SnNiLiO4 in Imma, no. 74
functional: r2SCAN+U
density: 5.36 g/cm^3
energy relative to the most stable decomposition products: 40 meV atom⁻¹

Hf3MgB8 in P6/mmm, no. 191
functional: r²SCAN
density: 9.07 g/cm^3
energy relative to the most stable decomposition products: 12 meV atom⁻¹
E_coh per atom: 6.71 eV/atom
Fermi-level density of states: 0.09 per eV per atom